First-principles data

kyawthuite (BiSbO4) [C2/c], 121Sb Mössbauer spectrum by r²SCAN -> isomer shift (IS) at the Sb site relative to InSb 7.53 mm/s, Mössbauer quadrupole coupling of antimony 3.09 mm/s, electric field gradient (EFG) Vzz at antimony nuclei -7.05 ×10²¹ V/m², Sb quadrupolar asymmetry parameter ηQ 0.64
tetragonal Co2FeGe [P4/mmm] by r²SCAN -> B0 198 GPa